At the r²SCAN level, Ru2O2F3 (space group C2/c, No. 15) shows a net magnetization of 0.00 μB per atom.